Simulation summary

| formula | symmetry | system | functional | remark | result |
|---|---|---|---|---|---|
| Al4SeS5 | Cm | - | rVV10 | - | bulk modulus B0 43 GPa |
| AlTa2Nb4 | C2/m | - | PET-OMat-S (machine-learned potential) | - | polycrystalline shear modulus in the Voigt-Reuss-Hill approximation 38.21 GPa; Young's modulus E in the Hill approximation 106.1 GPa; Poisson's ratio from the Hill-averaged bulk and shear moduli 0.388; longitudinal wave velocity of the polycrystalline aggregate 4.576 km s⁻¹; aggregate shear-wave velocity VS 1.954 km s⁻¹; Debye temperature from elastic wave velocities 250.8 K |
| ZnWO4 | P2_1/c | holes | r2SCAN + spin-orbit coupling | The undoped crystal's own electrons and holes change the coefficient by 10 μV/K or more up to 10¹⁸ per cm³ at 900 K, and the second set's often at heavier doping and lower temperature too. Those values hang on the gap, and on giving electrons and holes the same relaxation time. r2SCAN usually makes a gap too narrow. HSE06 gives these bands a gap of 2.03 eV | maximum PF/τ at room temperature 9.1 ×10¹⁰ W/(m K² s); maximum PF/τ at 600 K 25 ×10¹⁰ W/(m K² s); maximum PF/τ at 900 K 40 ×10¹⁰ W/(m K² s) |
| VSnPtTe6 | Cm | - | HSE06 | - | net magnetic moment μ 0.20 Bohr magnetons per atom |
| TlHf3S6 | P-3m1 | - | r2SCAN+rVV10 | - | bulk modulus B0 42 GPa |
| SrMn4O8 | C2/m | - | r2SCAN+U and HSE06 | - | total (electronic + ionic) dielectric constant 10.1 |
| PuFeC2 | P4/nmm | - | r2SCAN | - | ħω_p 1.22 eV; RMS Fermi velocity 1.28 ×10⁵ m/s; ρλ 46.7 ×10⁻¹⁶ Ω m²; smallest intraband plasma frequency 1.14 eV; maximum plasma frequency 1.36 eV; ρ × λ (best axis) 38.2 ×10⁻¹⁶ Ω m² |
| Ir3Zr on top of HfO2 | - | - | r2SCAN | a learned potential made the glass; this method failed a lab check: effective work function on HfO₂ | EWF 4.378 eV |
| NpOCl2 | Immm | - | r2SCAN+rVV10 | - | Cl 3p orbital occupancy per atom 5.3; occupied Cl 3p band centre relative to the VBM -3.12 eV |
| P63/mmc Tb(0001) on Fm-3m ZrN(100) | - | - | r2SCAN+rVV10 | - | W_sep 2.28 J/m²; shortest interatomic distance across the interface 2.46 Å; work function of the film minus that of the substrate 1.10 eV |
| BaB4O7 | Pnma | (101) surface, ending in B2O3 over BaO2, from the bulk band edges | HSE06 | - | CBM depth below vacuum -1.19 eV |
| VN3S2Cl2 | P-1 | - | r2SCAN+rVV10 | - | energy above the convex hull 325 meV per atom; cohesive energy 3.91 eV atom⁻¹; crystallographic density Dx 2.52 g cm⁻³ |
| Fe5Si | P-3m1 | - | r2SCAN | - | % change in a per 1% change in cell volume 0.36; axial strain εc (%) at a volume strain of 1% 0.28 |
| CuHg3S4 | Pmn2_1 | - | r2SCAN | - | principal component of the electric field gradient at the copper site -1.11 ×10²¹ V/m²; ηQ(Cu) 0.35; absolute value of the nuclear quadrupole coupling constant of copper 5.89 MHz; highest zero-field quadrupole resonance frequency of the Cu nuclei 3.00 MHz |
| BaFe2SbAs | I4mm | - | PBEsol | - | elastic stiffness constant C33 73.99 GPa; elastic stiffness constant C44 47.68 GPa; Poisson's ratio from the Hill-averaged bulk and shear moduli 0.291; longitudinal wave velocity of the polycrystalline aggregate 4.116 km s⁻¹; aggregate shear-wave velocity VS 2.235 km s⁻¹; Debye temperature from elastic wave velocities 271.0 K |
| ZnSe | - | Ge interstitial migration, net charge 0 | r2SCAN | - | migration barrier for 3D diffusion 0.57 eV |